First-principles data

When BaIr2GaB (I4mm) is calculated with DFT (r2SCAN), the mean Bader charge (Ba) is 1.30 e, the mean Bader charge (Ir) is -0.71 e, the mean Bader charge (Ga) is 0.11 e and the mean Bader charge (B) is 0.01 e.

We ran r2SCAN+rVV10 on Mg(0001)/MgF2(101) and found that its spacing is 2.09 Å.

When RhV3O9 (C2/c) is calculated with DFT (r2SCAN), the bulk over shear modulus is 1.63, the longitudinal sound speed is 4.94 km/s, the transverse sound speed is 2.87 km/s, the mean sound speed is 3.19 km/s, the Debye temperature is 384 K and the minimum lattice thermal conductivity is 0.97 W/(m K).

We ran Meep, on r2SCAN on LaScZn4 (P6/mmm) and found that its contrast of the mask's dense lines is 92.0 % and its mask's difference in best focus between two pitches is 14.6 nm.

We ran DFT (r2SCAN) on RbY(SeO3)2 (Pnma) and found that its mean on site force constant (Rb) is 44 N/m, its mean on site force constant (Y) is 223 N/m, its mean on site force constant (Se) is 573 N/m and its mean on site force constant (O) is 222 N/m.

When MgRh3Ga2 (P6/mmm) is calculated with DFT (r2SCAN), the reflectance (450 nm) is 58 %, the reflectance (550 nm) is 64 %, the reflectance (633 nm) is 64 % and the reflectance (650 nm) is 64 %.

When a (10-11) slab of Zr2Co3Ir (R-3m) (top layer a half-occupied layer of Co, then Zr) is calculated with DFT (r2SCAN), the moment within spheres of topmost atoms (Co) is 1.90 μB.

We ran r2SCAN+U on SrNi3(CO3)4 (R32) (at 300 K) and found that its lattice thermal conductivity (a) is 2.6 W/(m K), its lattice thermal conductivity (b) is 2.6 W/(m K) and its lattice thermal conductivity (c) is 3.0 W/(m K).

When electrons in Mg2Mo3O8 (P63mc) is calculated with HSE06 + SOC, the highest power factor over relaxation time (300 K) is 15 ×10¹⁰ W/(m K² s), the highest power factor over relaxation time (600 K) is 24 ×10¹⁰ W/(m K² s) and the highest power factor over relaxation time (900 K) is 25 ×10¹⁰ W/(m K² s).

We ran r2SCAN+U on MgMn2Ge4O12 (C2) and found that its elastic constant (C11) is 191 GPa, its elastic constant (C12) is 81.1 GPa, its elastic constant (C13) is 89.8 GPa, its elastic constant (C22) is 171 GPa, its elastic constant (C23) is 70.8 GPa and its elastic constant (C33) is 196 GPa.

When a (110) slab of MgGa2S4 (C2/c) (top layer S (out of GaS), then Ga (out of GaS), S (out of GaS), Ga (out of GaS) and S) is calculated with DFT (r2SCAN), the outer atoms move out from slab middle (S) is -0.08 Å.

We ran r2SCAN+rVV10 on AgPbBiBr6 (P-31c) and found that its mean Bader basin volume (Ag) is 19.7 Å³, its mean Bader basin volume (Pb) is 25.7 Å³, its mean Bader basin volume (Bi) is 22.0 Å³ and its mean Bader basin volume (Br) is 37.6 Å³.